We ran DFT (r2SCAN) on ZrRhAs (space group F$\bar{4}$3m) and found that its isochoric specific heat at 298 K is 0.261 J/(g K).

When CdInPSe (space group R3m) is calculated with r2SCAN+rVV10, the isochoric specific heat at 298 K is 0.276 J/(g K).

When FeGeO$_{3}$ clinopyroxene is calculated with r2SCAN+U, the isochoric specific heat at 298 K is 0.526 J/(g K).

When GaAlSb2 (space group I-42d) is calculated with r2SCAN+rVV10, the isochoric specific heat at 298 K is 0.273 J/(g K).

When CaSnO3 (space group R-3) is calculated with DFT (r2SCAN), the isochoric specific heat at 298 K is 0.469 J/(g K).

When CdTe (space group P6$_{4}$22) is calculated with r2SCAN+rVV10, the isochoric specific heat at 298 K is 0.203 J/(g K).

When BaGdCl$_{5}$ (space group C2/c) is calculated with r2SCAN+rVV10, the isochoric specific heat at 298 K is 0.352 J/(g K).

We ran r2SCAN+rVV10 on CuZn(OH)3Cl (space group P21/m) and found that its isochoric specific heat at 298 K is 0.668 J/(g K).

We ran DFT (r2SCAN) on Mg2GaSbN4 (space group Pmn21) and found that its isochoric specific heat at 298 K is 0.479 J/(g K).

We ran r2SCAN+rVV10 on BaAl2SnS6 (space group C2/c) and found that its isochoric specific heat at 298 K is 0.438 J/(g K).

We ran DFT (r2SCAN) on Bi$_{2}$O$_{3}$ (space group P2$_{1}$/c) and found that its isochoric specific heat at 298 K is 0.227 J/(g K).

We ran r2SCAN+U on AlCrW2O8 (space group P2/c) and found that its isochoric specific heat at 298 K is 0.369 J/(g K).

When CsNdO$_{2}$ (space group P6$_{3}$/mmc) is calculated with DFT (r2SCAN), the isochoric specific heat at 298 K is 0.290 J/(g K).

We ran r2SCAN+U on BaMo$_{2}$(P$_{2}$O$_{7}$)$_{2}$ (space group C2/c) and found that its isochoric specific heat at 298 K is 0.501 J/(g K).

We ran DFT (r2SCAN) on Mg$_{6}$ZrO$_{8}$ (space group Fm$\bar{3}$m) and found that its isochoric specific heat at 298 K is 0.780 J/(g K).

When LuWO$_{4}$Cl (space group P$\bar{1}$) is calculated with DFT (r2SCAN), the isochoric specific heat at 298 K is 0.299 J/(g K).